Simulation summary

compound, symmetry, system, method, "r²SCAN+rVV10 κl,avg at room temperature [W/(m K)]", "lattice contribution to the thermal conductivity along the least conducting axis at room temperature, calculated by solving the BTE with the r²SCAN functional [W/(m K)]", anisotropy factor κ_lat(max)/κ_lat(min) at room temperature from the BTE with the r2SCAN meta-GGA, "⟨Γ/ω⟩ (phonon BTE, r2SCAN, 300 K) [%]", r2SCAN BTE coherent share of κ_lat at room temperature [%]
As4Ga2GeZn, I-42m, temperature: 300, Boltzmann equation in r²SCAN+rVV10, 27.1, 27.04, 1.00, 0.61, 0.82